Simulation summary

Compound & Symmetry & Theory & Result \\
\hline
Heusler Co2MnSn & - & AM05 & cell volume V 204.6 Å³; number of formula units Z 4; volume per atom 12.79 Å³ \\
BiScO4 & Cmmm & DFT-r2SCAN & volume of the unit cell (12 atoms) 154.7 Å³ \\